[r2SCAN] SrSnGe in P3m1, trigonal: states at Fermi level with spin-orbit coupling = 0.06 per eV per atom